Calculated properties

Calculations on the silver zinc indium telluride AgZn2InTe4 (I-42m, tetragonal) with ensemble Monte Carlo (on r2SCAN's valleys corrected by HSE06) yield a drop in electron drift velocity from its peak to its value at twice the peak field of 30 %, a maximum electron drift velocity of 1.37 10⁷ cm/s, an electric field to reach 90% of the maximum electron drift velocity of 7.3 kV/cm, a Monte Carlo electron mobility along the field of 1900 cm2/V·s, an electric field at peak electron drift velocity of 9.8 kV/cm and an average electron energy at 100 kV/cm of 0.686 eV.